Simulation summary

* Zr₂TiZn (P4/mmm): HSE06 conventional cell volume 78.62 Å³, number of formula units Z 1, volume per atom 19.66 Å³
* HoPtAs (P6₃/mmc): r²SCAN conventional cell volume 237.5 Å³, number of formula units Z 4